DFT results

ZnSiN2 (P3m1), at 12 GPa by r2SCAN → (V − V$_0$)/V$_0$ -5.434 %
tetragonal Sr$_2$SnBi$_4$ (P-4m2) by r²SCAN+rVV10 → imaginary dielectric function ε$_2$ (interband only) at 0.5 eV 24, imaginary dielectric function ε$_2$ (interband only) at 0.75 eV 14, imaginary dielectric function ε$_2$ (interband only) at 1 eV 11, imaginary dielectric function ε$_2$ (interband only) at 1.25 eV 13, imaginary dielectric function ε$_2$ (interband only) at 1.5 eV 10, imaginary dielectric function ε$_2$ (interband only) at 2 eV 11
Ba2Pt5Ag5 (Pmmm) by r2SCAN → plasma energy 3.80 eV, root-mean-square Fermi velocity 6.13 ×10⁵ m/s, product of electrical resistivity ρ and carrier mean free path λ 21.8 ×10⁻¹⁶ Ω m², minimum plasma energy ħω_p 3.47 eV, highest plasma frequency ω$_p$ in any direction 4.08 eV, ρλ along the most favorable axis 21.3 ×10⁻¹⁶ Ω m²
alpha-Ti$_3$AlC$_2$, Al 2p photoelectron line, reference: aluminium, in space group 225 by r2SCAN → binding energy below the Fermi energy 71.81 eV, chemical shift of the core level -0.89 eV, initial-state core-level shift -1.00 eV, final-state relaxation component of ΔBE 0.11 eV